Formula; System; Method; Remark; Result
tin substituted for germanium or silicon at the interface of Si0.5Ge0.5 grown on Si(110); at a coverage of 1.19 × 10¹⁴ atoms cm⁻²; r2SCAN; the alloy is an ordered stand-in; "E_rel (Ge site, Si0.5Ge0.5 interior, main interface site = 0) 0.04 eV; E_rel (Si site, Si0.5Ge0.5 interior, main interface site = 0) 0.01 eV"
Cl as an interstitial at the interface of TiSi(010) on Si(110); 1.59×10¹⁴ per cm²; r2SCAN; "another sort of site lies lower; the contact is strongly strained; a lone dopant may differ; an idealized interface; this method failed its lab check"; "E(interstitial in Si interior) − E(main interface site) 2.05 eV; energy difference, interfacial interstitial minus principal interface site 0.00 eV; energy on the substitutional site in the first atomic layer of Si relative to the main interface site -1.03 eV; energy difference, bulk interstitial in TiSi minus principal interface site 4.15 eV; E_rel (Si site, TiSi interior, main interface site = 0) 1.88 eV"
Pt(001) contact on GaN(0001) with Ga replaced by Ge at the interface; at a coverage of 1.42 × 10¹⁴ atoms cm⁻²; r2SCAN; "a lone dopant may differ; an idealized interface; this method failed its lab check on Si and Ge"; "E_rel (Ga site, GaN interior, main interface site = 0) 1.71 eV; relative energy for Ga-site substitution in the 5th GaN atomic layer (main interface site taken as zero) 0.86 eV; energy to move the dopant from the main interface site to the Ga site in the third atomic layer of GaN 0.41 eV; impurity energy on the Ga sublattice in the first atomic plane of GaN, referenced to the principal interfacial site 0.00 eV"